DFT results

Formula & Space group & Functional & Cell volume (8 atoms) [Å³] & Volume per atom [Å³] \\
\hline
trigonal ordered Mg$_{0.5}$Zn$_{0.5}$O & No. 156 & PET-OMat-S (machine-learned potential) & 98.54 & 12.32 \\